Computed values

When Ga$_{2}$AlB$_{3}$N$_{6}$ (P$\bar{6}$2m) is calculated with r2SCAN+D3(BJ), the cell volume (Z = 1) is 149.9 Å³ and the volume per atom is 12.49 Å³.
When TlTaS$_{3}$ (Pnma) is calculated with r2SCAN+rVV10, the cell volume is 460.2 Å³, the number of atoms in the cell is 20 and the volume per atom is 23.01 Å³.
When TlHoTe$_{2}$ (R$\bar{3}$m) is calculated with r2SCAN+rVV10, the cell volume (hexagonal axes, 12 atoms) is 403.8 Å³.
When LiLuO$_{2}$ (I4$_{1}$/amd) is calculated with PBEsol, the cell volume (Z = 4) is 187.8 Å³.
When TaMoSe2Te2 (P-6m2) is calculated with rev-vdW-DF2, the cell volume (6 atoms) is 141.4 Å³.
We ran PBEsol on La4InSnGe4 (P4/m) and found that its cell volume (10 atoms) is 254.2 Å³.
We ran PET-OMAD-S (machine-learned potential) on CaLaSe$_{2}$ (I4$_{1}$/amd) and found that its cell volume is 421.4 Å³, its number of atoms in the cell is 16 and its volume per atom is 26.34 Å³.
We ran PBEsol on Ru2TaSn (Fm-3m) and found that its cell volume is 252.1 Å³ and its number of formula units Z is 4.
When LaAu$_{2}$Zn$_{4}$ (P4$_{2}$/mnm) is calculated with r2SCAN, the cell volume is 259.6 Å³, the number of formula units Z is 2 and the volume per atom is 18.54 Å³.
We ran rSCAN on CsCl-type LiAg and found that its cell volume (2 atoms) is 31.37 Å³.
When MgSc2Ir (P4/mmm) is calculated with HSE06, the cell volume (4 atoms) is 82.80 Å³.
When lead zirconate titanate 50/50 (Pmm2) is calculated with PW91, the cell volume (10 atoms) is 142.6 Å³ and the volume per atom is 14.26 Å³.
When LiBePO4 (I-4) is calculated with HSE06, the cell volume (14 atoms) is 137.5 Å³.
When InAl5P4Sb2 (P3m1) is calculated with LDA, the cell volume is 278.8 Å³ and the number of formula units Z is 1.
We ran r2SCAN on Ba$_{2}$Bi$_{2}$O$_{5}$ (P2$_{1}$/c) and found that its cell volume (18 atoms) is 339.0 Å³ and its volume per atom is 18.83 Å³.
When LaAlGe (I41md) is calculated with MACE-MPA-0 (machine-learned potential), the cell volume is 283.5 Å³ and the number of formula units Z is 4.